Al-for-Si substitution at the C49-TiSi2(021)//Si(110) interface, 1.19×10¹⁴ per cm² by r2SCAN (remark: an idealized interface; this method failed its lab check) → n-type SBH modulation by the interfacial dopant, relative to the undoped contact 0.11 eV
Mo in place of Ni at the interface of NiGe(001) on Ge(001), 1.03×10¹⁴ per cm² by r2SCAN (remark: the Fermi level reaches a band edge; an idealized interface; this method failed its lab check) → n-type SBH modulation by the interfacial dopant, relative to the undoped contact -0.03 eV
interstitial O at the C49-TiSi2(010)/Si(001) interface, 1.69×10¹⁴ per cm² by HSE06 (remark: another sort of site lies lower; an idealized interface; the same calculation in r2SCAN failed its lab check) → n-type SBH modulation by the interfacial dopant, relative to the undoped contact 0.25 eV